Computed values

Formula	Symmetry	Functional	log₁₀(TK/K)	Ce 4f⁰ weight in the Kondo model [%]	Average 4f hybridisation strength Δ in the 3 eV window just below EF [meV]
Ce4Ni3Pt	Pmm2	DFT-PBEsol	3.1	28	136